* BiB2O4F (space group P32), Be on B's site, site 3a at 0.02 0.4 0.45: DD-RSH-CAM (remark: further charges may be stable) acceptor level (0/-1) above E_v 1.95 eV, acceptor level (0/-1) below E_c 5.45 eV
* Pb2HgO2(SO4) (space group P-1): r2SCAN+rVV10 6s-projected electron count per Pb site in the occupied bands 1.8, VBM-referenced center of mass of the occupied Pb 6s partial DOS -5.34 eV, 6p-projected electron count per Pb site in the occupied bands 1.0, VBM-referenced center of mass of the occupied Pb 6p partial DOS -3.09 eV, 5d-projected electron count per Hg site in the occupied bands 9.7, VBM-referenced center of mass of the occupied Hg 5d partial DOS -5.52 eV
* Ag2Al3 (space group P-1): DFT (r2SCAN) CIE L* 91, a* 1, color parameter b* 3, metric chroma C*_ab 3
* ZnSnF4 (space group P-1): DFT (r2SCAN) high-frequency dielectric constant 3.16, vibrational part of the static dielectric constant 26.6, refr. index 1.78, linear birefringence 0.098, normal-incidence reflectance below the band gap 0.078, optical polarizability 8.17 Å³ per formula unit
* Co4CuAl5 (space group P4/mmm), (110) surface, 8.0-Å-thick slab: r2SCAN+rVV10 DOS within ~0.2 eV of E_F 0.567 states/eV per atom
* a-Te-As (45 at.% As, balance Te): r2SCAN+rVV10 (remark: a learned potential made the glass; this method failed its lab check; its conductivities tend to be low) κ_AF at 100 K 0.133 W/(m K), κ_AF at 150 K 0.138 W/(m K), κ_AF at 200 K 0.140 W/(m K), κ_AF at 250 K 0.141 W/(m K), κ_AF at 400 K 0.142 W/(m K), κ_AF at 500 K 0.142 W/(m K)
* Fe5GaGe2 (space group I4/mmm): DFT (r2SCAN) saturation magnetisation μ_0M_s 1.52 T, spin polarization at the Fermi level -40 %
* LaYAuSi3 (space group Fmmm): DFT (r2SCAN) resistivity × MFP, worst axis 36.7 ×10⁻¹⁶ Ω m²